Simulation summary

1. amorphous Zr69Ca19B7P5: r2SCAN (remark: a learned potential made the glass; the alloy has partly unmixed) electronic density of states at the Fermi energy 0.97 per eV per atom, bare electronic specific heat coefficient 2.8 ×10⁻⁴ k_B/K per atom
2. non-crystalline Ta$_{36}$Si$_{14}$N$_{50}$: r2SCAN (remark: a learned potential made the glass) electronic density of states at the Fermi energy 0.21 per eV per atom, bare electronic specific heat coefficient 0.59 ×10⁻⁴ k_B/K per atom
3. non-crystalline Zr$_{50}$Ir$_{10}$N$_{40}$: r2SCAN (remark: a learned potential made the glass) electronic density of states at the Fermi energy 0.37 per eV per atom, bare electronic specific heat coefficient 1.05 ×10⁻⁴ k_B/K per atom
4. a-Ta$_{46}$Ti$_{44}$Ni$_{10}$: r2SCAN (remark: a learned potential made the glass; some cells are partly ordered) electronic density of states at the Fermi energy 1 per eV per atom, bare electronic specific heat coefficient 2.9 ×10⁻⁴ k_B/K per atom
5. a-W$_{67}$Ni$_{33}$: r2SCAN (remark: a learned potential made the glass; some cells are partly ordered) electronic density of states at the Fermi energy 0.77 per eV per atom, bare electronic specific heat coefficient 2.2 ×10⁻⁴ k_B/K per atom
6. non-crystalline Ni$_{62}$Mo$_{15}$N$_{23}$: r2SCAN (remark: a learned potential made the glass) electronic density of states at the Fermi energy 0.87 per eV per atom, bare electronic specific heat coefficient 2.4 ×10⁻⁴ k_B/K per atom
7. a-W$_{80}$La$_{20}$: r2SCAN (remark: a learned potential made the glass; the alloy has partly unmixed) electronic density of states at the Fermi energy 0.85 per eV per atom, bare electronic specific heat coefficient 2.4 ×10⁻⁴ k_B/K per atom
8. a-Zr$_{66}$Si$_{34}$: r2SCAN (remark: a learned potential made the glass) electronic density of states at the Fermi energy 0.74 per eV per atom, bare electronic specific heat coefficient 2.0 ×10⁻⁴ k_B/K per atom